| compound | space group | method | V_zz(Ni) [×10²¹ V/m²] | (V_xx − V_yy)/V_zz at the Ni site | magnitude of C_Q(Ni) [MHz] | highest Ni NQR frequency [MHz] |
|---|---|---|---|---|---|---|
| Cu3NiO(PO4)2 | P21/c | r²SCAN+U | 1.70 | 0.24 | 6.68 | 3.37 |